TmCrO4 [I4122] / r2SCAN+U / T_C (4f magnetic moments excluded) 49 K / magnetic ordering temperature in the mean-field approximation with 4f moments omitted 69 K / paramagnetic Curie temperature θ_p with 4f moments omitted 69 K / magnon bandwidth 68 meV / magnon stiffness 103 meV Å² / A_exch 0.54 pJ/m